{"formula": "NH4YbP2O7", "sg": "P21/c", "xc": "r2SCAN", "magnetisation μ0M [T]": 0.068}
{"formula": "Mo4ReS5Se5", "sg": "P1", "case": "As-on-Se substitution (As_Se) (site 4 of 5), 1 of 10 replaced", "xc": "LDA", "remark": "doubtful: the cells may differ in a second way, such as a distortion that only some of them made, so their differences needn't come from the stated change", "DOS within ~0.4 eV of EF [states/eV per atom]": 0.172, "net spin magnetisation per cell [μB]": 0.002, "maximum spin magnetic moment on a single atom [μB]": 0.001}
{"formula": "Ca4AuSn3", "sg": "P4/mmm", "xc": "r2SCAN", "mean atomic volume [Å^3/atom]": 27}
{"formula": "B2 CsBr", "case": "structure relaxed with r2SCAN+rVV10", "xc": "G0W0 and the Bethe-Salpeter equation, for the lowest exciton, which may be dark or indirect", "calculated optical gap [eV]": 6.77, "lab value": "band gap 7.3 eV (CsCl type, mostly low-temperature values)"}
{"formula": "SrZnSi", "sg": "P63/mmc", "xc": "r2SCAN", "DOS within ~0.2 eV of EF [states/eV per atom]": 0.176}
{"formula": "BaSr4Mg5", "sg": "P4/mmm", "xc": "r2SCAN", "resistivity–mean free path product along the worst axis [×10⁻¹⁶ Ω m²]": 28.3}
{"formula": "V2CAs", "sg": "P63/mmc", "xc": "r2SCAN", "Vzz(V) [×10²¹ V/m²]": 1.37, "ηQ(V)": 0.00, "magnitude of e²qQ/h at the V site [MHz]": 1.72, "highest NQR transition frequency for V [MHz]": 0.369, "Vzz(C) [×10²¹ V/m²]": 0.31, "ηQ(C)": 0.00}
{"formula": "Nb3W5", "sg": "Im-3m", "case": "biaxially strained by -2.4% in the (001) plane", "xc": "r2SCAN+SOC", "DOS within ~0.2 eV of EF [states/eV per atom]": 0.432}
{"formula": "cubic GaN (110)/orthorhombic perovskite BaTiO3 (010)", "xc": "r2SCAN+rVV10 with HSE06 band edges", "valence band discontinuity ΔEv (positive if higher in the film) [eV]": 1.69, "conduction band discontinuity ΔEc (positive if higher in the film) [eV]": 1.18}
{"formula": "rock-salt TaC", "sg": "Fm-3m", "case": "shear strain of +0.75% between the [001] and [110] directions", "xc": "HSE12s", "calculated electronic band gap [eV]": 0.0}
{"formula": "K2TlHgBr5", "sg": "Cmc21", "xc": "r2SCAN+rVV10", "mean Bader charge on potassium atoms [e]": 0.85, "mean Bader charge on thallium atoms [e]": 0.65, "mean Bader charge on mercury atoms [e]": 0.77, "mean Bader charge on bromine atoms [e]": -0.62}
{"formula": "Rh2InSn", "sg": "P4/mmm", "xc": "r2SCAN", "rhodium 4d density of states at the Fermi energy per eV per rhodium atom": 0.53, "indium 5s density of states at the Fermi energy per eV per indium atom": 0.11, "indium 5p density of states at the Fermi energy per eV per indium atom": 0.16, "tin 5s density of states at the Fermi energy per eV per tin atom": 0.10, "tin 5p density of states at the Fermi energy per eV per tin atom": 0.26}